Computed values

r2SCAN+rVV10 predicts that Li2MgSiSe4 (Pna21) has a calculated VBM–CBM gap of 3.20 eV.